WP2 (C2/m) / PET-OMAD-S (machine-learned potential) / volume of the unit cell (Z = 4): 173.7 Å³
MoS2 (P63mc) / DFT (LDA) / volume of the unit cell: 98.23 Å³ / number of atoms in the cell: 6
K2CdGeS4 (I-4) / SCAN+rVV10 / volume of the unit cell: 419.0 Å³ / number of formula units Z: 2
Ni10Ge3O16 (R-3m) / r2SCAN+U / volume of the unit cell (hexagonal axes, Z = 3): 855.2 Å³ / volume per atom: 9.830 Å³
InGeP (Imm2) / DFT-r2SCAN / volume of the unit cell: 299.8 Å³ / number of formula units Z: 4
MoPb2 (P6222) / DFT-PBE / volume of the unit cell: 203.1 Å³ / number of atoms in the cell: 9
SrFe2Ga5 (Immm) / DFT-r2SCAN (remark: doubtful) / volume of the unit cell (Z = 2): 290.4 Å³
AlB7As8 (Pmm2) / GFN1-xTB (tight binding) (remark: doubtful: it relaxed to a cell whose proportions differ from the given one's by over 8%) / volume of the unit cell (16 atoms): 277.6 Å³
Cd3SeTe2 (I-4m2) / DFT-r2SCAN / volume of the unit cell: 393.5 Å³ / number of formula units Z: 2
Ac2MgO4 (I4/mmm) / DFT-r2SCAN / volume of the unit cell: 205.5 Å³ / number of formula units Z: 2
Mg2SbTe2 (P63/mmc) / PBE+D3(BJ) / volume of the unit cell: 271.9 Å³ / number of atoms in the cell: 10 / volume per atom: 27.19 Å³
Fe3CoPt4 (P4/mmm) / DFT-r2SCAN / volume of the unit cell: 110.2 Å³ / number of formula units Z: 1
NaLaTi2O6 (P4/mmm) / DFT-r2SCAN / volume of the unit cell: 117.0 Å³ / number of formula units Z: 1
HfTiRuN3 (P3m1) / PET-OMAD-S (machine-learned potential) / volume of the unit cell (Z = 1): 60.34 Å³
δ-HfN / optB88-vdW / volume of the unit cell: 92.56 Å³ / number of atoms in the cell: 8
Bi6Te5Se (P3m1) / PBE+D3(BJ) / volume of the unit cell (12 atoms): 394.4 Å³